DFT results

Within r2SCAN, Yb (Fm-3m, #225) is found to have a states at the Fermi level per eV per atom of its element (Yb 5d) of 0.46 and a states at the Fermi level per eV per atom of its element (Yb 4f) of 0.26.
Within HSE06, PrAuGe (P6_3mc, #186) is found to have a undoped Seebeck coefficient (a, 300 K) of -6 μV/K, a undoped Seebeck coefficient (a, 600 K) of -5 μV/K, a undoped Seebeck coefficient (a, 900 K) of 1 μV/K, a undoped Seebeck coefficient (c, 300 K) of -30 μV/K, a undoped Seebeck coefficient (c, 600 K) of -56 μV/K and a undoped Seebeck coefficient (c, 900 K) of -72 μV/K.
ZnGa2GeO6 (P-3m1, #164) was studied in HSE06+D3(BJ), where its computed band gap equals 0.91 eV.
Within r2SCAN+U, Ni2PdTiO6 (R3, #146) (T/K = 300) is found to have a median free path (heat carriers) of 74 nm, a median speed (heat carriers) of 3.7 km/s and a median lifetime (heat carriers) of 16 ps.